Within optB88-vdW, triclinic ordered In0.5Al0.25Ga0.25Se (space group No. 1) ((001) plane strained biaxially by -0.8%) is found to have a theoretical minimum direct energy gap of 0.922 eV.